DFT results

Crystal & Space group & Functional & Conduction-band spin-splitting coefficient α [eV Å] \\
\hline
RaZrO3 & Pm-3m & r2SCAN+SOC & 0.00 \\